Task: estimate the DFT (r2SCAN) result for Ba3Pb2BiO9 (space group P-1, triclinic).
Answer: conventional cell volume (Z = 2) 481.2 Å³

Q: What does SevenNet-l3i5+D3(BJ) (machine-learned potential) give for Sr3Bi2S4Te2 (space group R-3m)?
A: The unit-cell volume (hexagonal axes, Z = 3) is 948.5 Å³ and the volume per atom is 28.74 Å³.

Q: What does DFT (r2SCAN) give for In3NAsSb (space group Cm, monoclinic)?
A: The cell volume V is 309.5 Å³, the number of formula units Z is 2 and the volume per atom is 25.80 Å³.

Task: estimate the PET-OMat-S (machine-learned potential) result for NaCl-type ScP.
Answer: unit cell volume 150.6 Å³, number of formula units Z 4 and volume per atom 18.83 Å³

Q: What does DFT (r2SCAN) give for Pd2ZrSn (space group Fm-3m)?
A: The conventional cell volume (Z = 4) is 286.6 Å³.

Q: What does MACE-MPA-0 (machine-learned potential) give for half-Heusler MnPtSn (space group F-43m, cubic)?
A: The unit cell volume (12 atoms) is 245.7 Å³.

Q: What does MACE-MPA-0 (machine-learned potential) give for Ru5Rh (space group P-6m2)?
A: The volume of the unit cell (6 atoms) is 83.43 Å³ and the volume per atom is 13.90 Å³.

Q: What does DFT (PBE) give for La2Pd7Ni2Sb3 (space group Cmcm)?
A: The cell volume (Z = 4) is 1054 Å³.

Task: estimate the MACE-MPA-0 (machine-learned potential) result for CuNiZn2Ge (space group P2/m).
Answer: volume of the conventional unit cell (Z = 2) 145.4 Å³

Task: estimate the DFT (LDA) result for α-AgGaO2 (space group R-3m).
Answer: unit cell volume (hexagonal axes, 12 atoms) 138.6 Å³

Task: estimate the PET-OMat-S (machine-learned potential) result for TiW4 (space group Fmmm).
Answer: conventional cell volume (Z = 4) 323.7 Å³

Task: estimate the DFT (r2SCAN) result for Ni2CuGa (space group P4/mmm, tetragonal).
Answer: cell volume V 45.26 Å³ and number of atoms in the cell 4